Computed values

According to rVV10, monoclinic HfSnSe4 [Cm] has a cell volume V (12 atoms) of 321.1 Å³.

At the r2SCAN level, orthorhombic PbCO3 [Pmmn] shows a unit cell volume of 124.1 Å³ and a number of formula units Z of 2.

At the MACE-MPA-0 (machine-learned potential) level, monoclinic La2Bi2O4SeS [Pm] shows a unit cell volume of 210.6 Å³ and a number of formula units Z of 1.

At the MACE-MPA-0 (machine-learned potential) level, cubic In2Ge2O7 shows a unit cell volume of 961.4 Å³ and a number of atoms in the cell of 88.

At the r2SCAN level, monoclinic GaVO4 [Cc] shows a volume of the conventional unit cell of 383.0 Å³, a number of formula units Z of 4 and a volume per atom of 15.96 Å³.

At the r2SCAN level, monoclinic Sr2Ca3O5 [C2/m] shows a unit cell volume of 303.2 Å³ and a number of formula units Z of 2.

According to r2SCAN, monoclinic La2Rh3C2 [C2/m] has a unit cell volume of 255.9 Å³ and a number of formula units Z of 2.

At the PBEsol level, hexagonal TaB2 shows a volume of the unit cell (3 atoms) of 27.16 Å³ and a volume per atom of 9.052 Å³.

At the HSE06+D3 level, orthorhombic AgAuBr2 [Pccm] shows a unit cell volume of 207.4 Å³, a number of formula units Z of 2 and a volume per atom of 25.93 Å³.

According to MACE-MPA-0 (machine-learned potential), orthorhombic TaMoN2 [Pmma] has a volume of the conventional unit cell (Z = 2) of 84.38 Å³ and a volume per atom of 10.55 Å³.

According to optB86b-vdW, trigonal Pb2SnSSe2 [P-3m1] has a unit cell volume of 165.0 Å³, a number of formula units Z of 1 and a volume per atom of 27.49 Å³.

At the r2SCAN level, monoclinic U3N5 [P2_1/c] shows a unit-cell volume of 920.3 Å³ and a number of atoms in the cell of 64.

According to r2SCAN+rVV10, monoclinic PbBiSbTe4 [P2_1/m] has a unit cell volume (Z = 2) of 478.6 Å³.

According to r2SCAN+rVV10, hexagonal WMoS4 [P-6m2] has a unit-cell volume of 108.3 Å³ and a number of formula units Z of 1.

At the LDA level, Ca2O2BrCl2 [C2/m] shows a unit cell volume of 280.3 Å³ and a number of atoms in the cell of 14.

According to r2SCAN, orthorhombic FeCoB3 [Cmcm] has a unit-cell volume of 154.6 Å³ and a number of formula units Z of 4.